{"formula": "trigonal Ge2Ni5Ru2Si2", "sg": "P3m1", "case": "neutral point defect Ru(Si) (11-fold site), 33-atom supercell, referenced to the pure elements", "xc": "PET-OMat-S (machine-learned potential)", "formation energy [eV]": 2.58}
{"formula": "trigonal ScSe6TlZr2", "sg": "P-31m", "case": "neutral point defect V(Tl), Tl-rich chemical potentials", "xc": "r2SCAN", "formation energy [eV]": 1.49}
{"formula": "hexagonal AsCoNi", "sg": "P-62m", "case": "neutral point defect H(i), 27-atom supercell, referenced to the pure elements", "xc": "r2SCAN", "formation energy [eV]": 0.63}
{"formula": "tetragonal Mg2SnO4 (magnesium orthostannate)", "sg": "P4_122", "case": "neutral point defect V(O), O-rich chemical potentials", "xc": "r2SCAN", "formation energy [eV]": 5.15}
{"formula": "Ba2PdAu3Ga4", "sg": "P-4m2", "case": "neutral Ga vacancy (site 1 of 3), 30-atom cell, from the pure elements", "xc": "PET-OMAD-S (machine-learned potential)", "formation energy [eV]": 0.99}
{"formula": "monoclinic AgBO2 (silver metaborate)", "sg": "C2/m", "case": "neutral point defect Ag(i), 32-atom supercell, referenced to the pure elements", "xc": "PBEsol", "formation energy [eV]": 2.34}
{"formula": "orthorhombic CoMn2Sn", "sg": "Imm2", "case": "neutral point defect V(Mn), Mn-rich growth, Wyckoff site 2b at x = 0, y = 0.5, z = 0.25", "xc": "r2SCAN", "formation energy [eV]": 0.47}
{"formula": "monoclinic Ag3VO4 (silver orthovanadate)", "sg": "C2/c", "case": "neutral point defect v(V), V-rich chemical potentials", "xc": "r2SCAN", "formation energy [eV]": 11.96}
{"formula": "Sc3Pd2Ge4", "sg": "C2/m", "case": "neutral Sc vacancy (13-fold site), 27-atom cell, from the pure elements", "xc": "r2SCAN", "formation energy [eV]": 3.35}
{"formula": "CdHgSTe", "sg": "Pm", "case": "neutral Hg-on-Cd antisite (next to 2 S and 2 Te), 24-atom cell, from the pure elements", "xc": "PBEsol", "formation energy [eV]": 0.66}
{"formula": "rhombohedral Ag3Se3Sr", "sg": "R-3", "case": "neutral point defect Sr(i), 28-atom supercell, referenced to the pure elements", "xc": "r2SCAN", "formation energy [eV]": -5.75}
{"formula": "tetragonal N4TaTi4", "sg": "I4/m", "case": "neutral point defect V(Ta), 36-atom supercell, referenced to the pure elements", "xc": "HSE06", "remark": "doubtful: it includes the strain energy of another functional's geometry", "formation energy [eV]": 1.98}
{"formula": "orthorhombic AsBiCa2O6", "sg": "Cmc2_1", "case": "neutral point defect V(Ca), Ca-rich chemical potentials", "xc": "r2SCAN", "formation energy [eV]": 9.54}
{"formula": "tetragonal Sb2TiV5", "sg": "P-4m2", "case": "neutral vanadium-on-titanium antisite defect, 32-atom supercell, referenced to the pure elements", "xc": "HSE06", "remark": "doubtful: it includes the strain energy of another functional's geometry", "formation energy [eV]": -0.01}
{"formula": "BaC2O4·2H2O", "sg": "P21/c", "case": "neutral C vacancy, site 4e at 0.21 0.7 0.42, C-rich", "xc": "r²SCAN+rVV10", "formation energy [eV]": 3.02}
{"formula": "tetragonal AlAs2In2P", "sg": "I-4m2", "case": "neutral point defect As(P), 30-atom supercell, referenced to the pure elements", "xc": "PBEsol", "formation energy [eV]": 0.05}
{"formula": "PdPt3Se8", "case": "neutral point defect V(Se) (next to 1 Pd and 2 Pt) in a sheet, 48-atom supercell, referenced to the pure elements", "xc": "PET-OMat-S (machine-learned potential)", "formation energy [eV]": 1.54}
{"formula": "TaRuCoZn", "sg": "F-43m", "case": "neutral Ta-on-Co antisite, 32-atom cell, from the pure elements", "xc": "PBEsol", "formation energy [eV]": 2.05}
{"formula": "NbW2S3Se3", "sg": "P3m1", "case": "neutral S vacancy (site 3 of 3), 36-atom cell, from the pure elements", "xc": "r²SCAN+rVV10", "formation energy [eV]": 3.93}
{"formula": "orthorhombic In3Ir", "sg": "Cmcm", "case": "neutral point defect V(Ir), 24-site supercell, μ_In at the In-rich limit", "xc": "PET-MAD-S 1.6 (machine-learned potential)", "formation energy [eV]": 0.14}